Calculated properties

According to HSE, LaScRh2Te2 (P-4m2) has a calculated smallest direct gap of 1.087 eV.
According to sX-LDA, Ca2O3Sr (P-3m1, #164) has a calculated smallest direct gap of 5.060 eV.